First-principles data

Q: What does r2SCAN+rVV10 give for LiC<sub>5</sub>H<sub>3</sub>O<sub>4</sub>N<sub>2</sub>·H<sub>2</sub>O (P1)?
A: The specific heat c<sub>v</sub> at 298 K is 1.11 J g⁻¹ K⁻¹.